Calculated properties

Formula & Space group & Case & Functional & Remark & Result \\
\hline
TiNbCo5Ni & Pmm2 & on the lattice of TiNbCo5Al & r²SCAN & doubtful & mean distance to the nearest neighbour 2.515 Å; mean distance from the Ni site to its 12 nearest neighbours 2.556 Å \\
rhombohedral Ba$_{2}$MgB$_{2}$O$_{6}$ & R$\bar{3}$m & - & r2SCAN shifted to the HSE06 gap & - & onset of direct absorption at 1 per μm 7.20 eV; calculated onset above band gap 0.60 eV; onset of direct absorption at 10 per μm 7.43 eV; direct absorption at 589 nm 0.00 per μm; efficiency of an ideal solar cell 0.5 μm thick by direct absorption 0.0 % \\
monoclinic Ag$_{4}$Ge$_{2}$S$_{4}$TeSe & Cm & - & CAM-B3LYP & - & calculated smallest direct gap 4.100 eV \\
tetragonal AuNi$_{2}$Mn & P4/mmm & - & r²SCAN & - & unscreened plasma energy of free electrons 5.90 eV; plasmonic quality −ε1/ε2 at 633 nm 0.06; sunlight absorbed by an opaque piece 37 %; daylight through a 10 nm film 17 %; width of hyperbolic range 0.00 eV; mean interband ε2 from 800 to 2500 nm 23 \\
orthorhombic Si$_{2}$N$_{2}$O & Cmc2$_{1}$ & pair made of a substitutional P impurity at the Si site and a substitutional F impurity at the O site (P$_{\mathrm{Si}}$–F$_{\mathrm{O}}$) & HSE06 & some electrons of F_O–P_Si(-4) may be the host's own; F_O–P_Si(-4) may not be converged & net spin moment (charge -4) 0 μB \\
orthorhombic CrNiRb$_{2}$Se$_{4}$ & Fddd & - & r2SCAN+rVV10 & - & energy above hull 77 meV/atom; cohesive energy 3.50 eV/atom; density 4.36 g/cm³ \\
trigonal Pu$_{2}$AgK$_{3}$O$_{9}$ & P$\bar{3}$m1 & - & r²SCAN & - & hole mass (in the ab plane) 5.0 m_e; hole mass (along c) 3.4 m_e \\
Ge3Sn2Se4Te & R3m & - & PET-OMAD-S (machine-learned potential) & - & formation energy -0.3 eV/atom \\
monoclinic PaLi$_{2}$RbBr$_{8}$ & C2/m & - & r2SCAN+rVV10 shifted to the HSE06 gap & - & refractive index at 589 nm (at 45° from c) 1.78; refractive index at 589 nm (at 13° from a) 1.82; refractive index at 589 nm (along b) 1.85 \\
a-As$_{17}$Ge$_{19}$S$_{33}$Se$_{31}$ & - & - & r2SCAN+rVV10 & a learned potential made the glass & mean Born charge (As) 1.63 e; mean Born charge (Ge) 2.52 e; mean Born charge (S) -1.33 e; mean Born charge (Se) -1.00 e \\
tetragonal PtNi$_{2}$Ti & P4/mmm & +3% biaxial strain in (001), no Poisson relaxation & PBEsol & doubtful: the average over energy may be far from the value at the Fermi level itself, and can even change the other way & density of states within about 0.2 eV of the Fermi level 0.509 states/eV per atom \\
CaVF5 & P21/c & - & r2SCAN+U shifted to the HSE06 gap & - & refractive index at long wavelengths 1.47; electronic permittivity 2.17; refractive index at 589 nm 1.48; birefringence at long wavelengths 0.045; birefringence at 589 nm 0.048; Abbe number 69 \\